BaAu3Sn intermetallic [P4/nmm]
functional: DFT-r2SCAN
unit-cell volume (10 atoms): 257.2 Å³
volume per atom: 25.72 Å³

romarchite (OSn)
functional: r²SCAN+rVV10
unit-cell volume (4 atoms): 68.62 Å³

potassium aluminum phosphide K3AlP2 [Ibam]
functional: r²SCAN+D4
unit-cell volume: 685.5 Å³
number of atoms in the cell: 24

sodium platinum hydride Na6Pt3H10 [Fmmm]
functional: DFT-r2SCAN
unit-cell volume (Z = 4): 1042 Å³